Calculated properties

We ran r²SCAN on orthorhombic intermetallic NbCo5 (space group Cmmm) and found that its E_hull is 77 meV atom⁻¹, its cohesive energy Ec is 4.98 eV/atom, its Fermi-level density of states is 0.60 per eV per atom, its γ_bare is 8.46 mJ/(mol K²) and its mass density is 9.17 g/cm3. When orthorhombic intermetallic Gd3YAu4 (space group Pmm2) is calculated with r²SCAN, the E_hull is 1 meV atom⁻¹, the cohesive energy Ec is 4.63 eV/atom, the Fermi-level density of states is 0.66 per eV per atom, the γ_bare is 12.56 mJ/(mol K²), the mass density is 11.51 g/cm3 and the formation energy E_f calculated with spin–orbit coupling (SOC) is -0.937 eV/atom. We ran r²SCAN on Ba3Ir2O7 (space group I4/mmm) and found that its E_hull is 55 meV atom⁻¹, its cohesive energy Ec is 5.32 eV/atom, its Fermi-level density of states is 0.42 per eV per atom, its γ_bare is 12.0 mJ/(mol K²), its mass density is 8.72 g/cm3 and its formation energy E_f calculated with spin–orbit coupling (SOC) is -1.996 eV/atom. When tetragonal intermetallic LaRuSn3 (space group I4mm) is calculated with r²SCAN, the E_hull is 42 meV atom⁻¹, the cohesive energy Ec is 4.52 eV/atom, the Fermi-level density of states is 0.40 per eV per atom, the γ_bare is 4.70 mJ/(mol K²), the mass density is 7.87 g/cm3 and the formation energy E_f calculated with spin–orbit coupling (SOC) is -0.521 eV/atom. We ran r²SCAN on tetragonal intermetallic LaZnGaAl2 (space group I-4m2) and found that its E_hull is 49 meV atom⁻¹, its cohesive energy Ec is 3.56 eV/atom, its Fermi-level density of states is 0.22 per eV per atom, its γ_bare is 2.60 mJ/(mol K²) and its mass density is 5.33 g/cm3. We ran r2SCAN+rVV10 on monoclinic cobalt ruthenium telluride Co5RuTe12 (space group C2/m) and found that its E_hull is 87 meV atom⁻¹, its cohesive energy Ec is 3.57 eV/atom, its Fermi-level density of states is 0.51 per eV per atom, its γ_bare is 21.8 mJ/(mol K²), its mass density is 7.63 g/cm3 and its formation energy E_f calculated with spin–orbit coupling (SOC) is -0.139 eV/atom. When tetragonal intermetallic Zr8Rh3Cu (space group P4/mmm) is calculated with r²SCAN, the E_hull is 13 meV atom⁻¹, the cohesive energy Ec is 5.95 eV/atom, the Fermi-level density of states is 0.67 per eV per atom, the γ_bare is 19.0 mJ/(mol K²) and the mass density is 7.88 g/cm3. We ran r2SCAN+U+rVV10 on vacancy-ordered double perovskite Cs2CrI6 (space group Fm-3m) and found that its E_hull is 43 meV atom⁻¹, its Fermi-level density of states is 0.87 per eV per atom, its γ_bare is 18.45 mJ/(mol K²), its mass density is 4.95 g/cm3 and its formation energy E_f calculated with spin–orbit coupling (SOC) is -1.048 eV/atom. When orthorhombic iridium palladium silicide IrPdSi (space group Pnma) is calculated with r²SCAN, the E_hull is 21 meV atom⁻¹, the cohesive energy Ec is 5.92 eV/atom, the Fermi-level density of states is 0.53 per eV per atom, the γ_bare is 3.72 mJ/(mol K²), the mass density is 12.79 g/cm3 and the formation energy E_f calculated with spin–orbit coupling (SOC) is -0.609 eV/atom. Measurements on Ta (Im-3m) find a cohesive energy of 782 kJ/mol, or 8.105 eV per atom (atomisation enthalpy) and a Sommerfeld coefficient of 5.69 mJ/(mol K²). Measurements on Ta (bcc, Im-3m) find a density of 16.66 g/cm³ (298 K). When Ta (space group P-421m) is calculated with r²SCAN, the E_hull is 0.0 meV atom⁻¹, the cohesive energy Ec is 7.97 eV/atom, the Fermi-level density of states is 0.69 per eV per atom, the γ_bare is 1.64 mJ/(mol K²), the mass density is 16.3 g/cm3 and the formation energy E_f calculated with spin–orbit coupling (SOC) is -0.013 eV/atom. We ran r²SCAN on Cu5Ge2S7 (space group Cc) and found that its E_hull is 9 meV atom⁻¹, its cohesive energy Ec is 3.84 eV/atom, its Fermi-level density of states is 0.42 per eV per atom, its γ_bare is 13.7 mJ/(mol K²) and its mass density is 4.50 g/cm3. When monoclinic Sc6Ge2PSe3 (space group C2/m) is calculated with r²SCAN, the E_hull is 0.0 meV atom⁻¹, the cohesive energy Ec is 5.15 eV/atom, the Fermi-level density of states is 0.20 per eV per atom, the γ_bare is 5.8 mJ/(mol K²) and the mass density is 4.62 g/cm3. When monoclinic Pd3NiTi2HfAs4 (space group Pm) is calculated with r²SCAN, the E_hull is 32 meV atom⁻¹, the cohesive energy Ec is 4.78 eV/atom, the Fermi-level density of states is 0.15 per eV per atom, the γ_bare is 3.8 mJ/(mol K²), the mass density is 8.69 g/cm3 and the formation energy E_f calculated with spin–orbit coupling (SOC) is -0.763 eV/atom. When hexagonal intermetallic Zr2RuGa3 (space group P6_3/mmc) is calculated with r²SCAN, the E_hull is 26 meV atom⁻¹, the cohesive energy Ec is 5.02 eV/atom, the Fermi-level density of states is 0.53 per eV per atom, the γ_bare is 7.50 mJ/(mol K²) and the mass density is 8.17 g/cm3. When orthorhombic intermetallic Sr2PtCuIn4 (space group Amm2) is calculated with r²SCAN, the E_hull is 44 meV atom⁻¹, the cohesive energy Ec is 3.43 eV/atom, the Fermi-level density of states is 0.40 per eV per atom, the γ_bare is 7.52 mJ/(mol K²), the mass density is 7.55 g/cm3 and the formation energy E_f calculated with spin–orbit coupling (SOC) is -0.583 eV/atom. We ran r²SCAN on rhombohedral intermetallic Ba4SrIn2 (space group R-3m) and found that its E_hull is 44 meV atom⁻¹, its cohesive energy Ec is 2.46 eV/atom, its Fermi-level density of states is 0.94 per eV per atom, its γ_bare is 15.47 mJ/(mol K²) and its mass density is 4.55 g/cm3.